Calculated properties

Task: estimate the PET-OMat-S (machine-learned potential) result for HfWTi2O8 [Cmmm].
Answer: cell volume 278.6 Å³, number of atoms in the cell 24 and volume per atom 11.61 Å³

Q: What does HSE06 hybrid DFT give for CdAu2Sn [Fm-3m]?
A: The cell volume is 327.8 Å³ and the number of formula units Z is 4.

Task: estimate the r2SCAN meta-GGA result for Sc2Zr2Co2In5 [P2/m].
Answer: cell volume 223.7 Å³ and number of formula units Z 1

Q: What does EAM (force field) give for Ta4Pd [I4/m]?
A: The cell volume is 178.9 Å³ and the number of formula units Z is 2.

Task: estimate the vdW-DF2 result for tolbachite (CuCl2) [C2/m].
Answer: cell volume 146.0 Å³, number of atoms in the cell 6 and volume per atom 24.34 Å³

Task: estimate the HSE06 hybrid DFT result for Cr2O [P-3m1] (remark: not the ground state; doubtful).
Answer: cell volume (3 atoms) 27.91 Å³

Q: What does MACE-MPA-0 (machine-learned potential) give for Nb4Ge2BC [P312]?
A: The cell volume is 350.6 Å³, the number of formula units Z is 3 and the volume per atom is 14.61 Å³.

Task: estimate the SevenNet-l3i5 (machine-learned potential) result for TaTi2MoCN3 [P3m1].
Answer: cell volume (Z = 1) 83.96 Å³

Q: What does rev-vdW-DF2 give for ZrSnS4 [C2/c]?
A: The cell volume (Z = 4) is 552.7 Å³.

Q: What does r2SCAN meta-GGA give for ZrPd3Au4 [Immm]?
A: The cell volume is 269.1 Å³ and the number of formula units Z is 2.

Q: What does DFT-LDA give for MgZrS2 [P63/mmc]?
A: The cell volume (Z = 2) is 134.4 Å³.

Task: estimate the DFT (PBEsol) result for Rb4BeAsP [Cm].
Answer: cell volume (Z = 6) 1516 Å³ and volume per atom 36.11 Å³

Q: What does r2SCAN meta-GGA give for Zr4Ru [R-3m]?
A: The cell volume (hexagonal axes, Z = 3) is 308.3 Å³.

Q: What does DFT-LDA give for MgZn2O3 [P3m1]?
A: The cell volume (Z = 1) is 68.69 Å³.

Q: What does r2SCAN meta-GGA give for LaDyAl4 [F-43m]?
A: The cell volume is 508.8 Å³ and the number of formula units Z is 4.

Task: estimate the r²SCAN+D3(BJ) result for YTiBr6 [R3].
Answer: cell volume (hexagonal axes) 745.0 Å³ and number of atoms in the cell 24

Q: What does PET-OMat-S (machine-learned potential) give for CoCuAl [F-43m]?
A: The cell volume (Z = 4) is 168.8 Å³.

Q: What does r2SCAN meta-GGA give for MgNb3O6 [P-62m]?
A: The cell volume (10 atoms) is 120.3 Å³ and the volume per atom is 12.03 Å³.

Q: What does r2SCAN meta-GGA give for PbZn2SeTe2 [Cm]?
A: The cell volume is 374.8 Å³ and the number of atoms in the cell is 12.

Q: What does EAM (force field) give for TaW6Mo [P2/m]?
A: The cell volume (Z = 1) is 128.7 Å³.

Q: What does LAK give for TaGe [I-4m2]?
A: The cell volume is 73.45 Å³, the number of formula units Z is 2 and the volume per atom is 18.36 Å³.

Task: estimate the r²SCAN+SOC result for LaRuIrP2 [I-4m2].
Answer: cell volume 180.1 Å³ and number of formula units Z 2

Task: estimate the DFT (PBEsol) result for L12 MnNi3.
Answer: cell volume 43.02 Å³, number of formula units Z 1 and volume per atom 10.76 Å³

Q: What does r²SCAN+rVV10 give for BaAg2GeS4 [I-42m]?
A: The cell volume (Z = 2) is 371.5 Å³.

Q: What does DFT (PBEsol) give for CrCoNi6 [I4/mmm]?
A: The cell volume (Z = 4) is 336.8 Å³.

Q: What does PET-OMat-S (machine-learned potential) give for Cd2Ge2AsP2Sb [C2]?
A: The cell volume is 418.4 Å³ and the number of atoms in the cell is 16.

Task: estimate the MACE-MPA-0 (machine-learned potential) result for V2WSi5Ge [C2].
Answer: cell volume (Z = 2) 237.4 Å³

Task: estimate the DFT (PBEsol) result for PdCu2Si [I-4m2].
Answer: cell volume 98.91 Å³ and number of formula units Z 2

Task: estimate the r2SCAN meta-GGA result for Sc2Hf2ZrGe3 [Cmcm].
Answer: cell volume 615.0 Å³ and number of formula units Z 4

Q: What does r2SCAN meta-GGA give for Be4CdS5 [I-4m2]?
A: The cell volume (20 atoms) is 325.4 Å³.

Task: estimate the r²SCAN+D4+SOC result for CsRbCd2P2 [P4mm].
Answer: cell volume 171.1 Å³, number of formula units Z 1 and volume per atom 28.52 Å³

Task: estimate the r2SCAN meta-GGA result for SrAg2As2 [I4/mmm].
Answer: cell volume 222.4 Å³, number of atoms in the cell 10 and volume per atom 22.24 Å³